DFT results

Q: What does GGA-PBEsol give for BiGaSO6 [P312] (remark: doubtful: two programs disagree under PBEsol)?
A: The static dielectric constant ε0 is 34.7.